* Zr3Ta2C5 [R-3m], P_i: r2SCAN (remark: with one C atom pushed out of its site) binding energy of one added P atom -4.33 eV, volume that one added P atom takes up 15.5 Å³